Simulation summary

Task: estimate the DFT (r2SCAN) result for orthorhombic LuCd$_{3}$ [Cmcm].
Answer: density of states at the Fermi level 0.38 per eV per atom

Q: What does r2SCAN+U give for CrNbO4 [P2/c]?
A: The electron DOS effective mass is 1.7 m₀, the CB effective density of states at 300 K is 5.6e+19 per cm³, the energy separation to the next conduction band of the same spin is 0.07 eV, the effective mass (holes) is 5.4 m₀, the hole DOS mass m$_{dh}$ is 4.8 m₀ and the VB effective density of states at 300 K is 2.6e+20 per cm³.

Q: What does DFT (r2SCAN) give for cubic Hf$_{3}$NbN [Pm$\bar{3}$m]?
A: The formation energy per atom is -0.8 eV/atom.

Task: estimate the DD-RSH-CAM result for a missing H atom in triclinic C$_{6}$H$_{12}$O$_{2}$ [P$\bar{1}$] (Wyckoff site 2i, x = 0.13, y = 0.22, z = 0.2).
Answer: (+1/0) donor level above the valence band 3.78 eV, (+1/0) donor level below the conduction band 6.85 eV, (0/−1) acceptor level above the valence band 8.92 eV and (0/−1) acceptor level below the conduction band 1.71 eV